First-principles data

When a (11-20)-oriented surface of hexagonal Al<sub>4</sub>SiC<sub>4</sub> (outermost layer Al<sub>4</sub>SiC<sub>4</sub>, subsurface Al<sub>4</sub>SiC<sub>4</sub>) is calculated with r²SCAN, the energy of the lowest unoccupied surface state below the CBM is 0.19 eV and the average surface stress (f<sub>xx</sub> + f<sub>yy</sub>)/2 (positive in tension) is 1.2 N/m. We ran r²SCAN on a (101)-oriented surface of zircon-type NbBO<sub>4</sub> (outermost layer BO, subsurface O) and found that its energy of the lowest unoccupied surface state below the CBM is 0.23 eV and its average surface stress (f<sub>xx</sub> + f<sub>yy</sub>)/2 (positive in tension) is 3.4 N/m.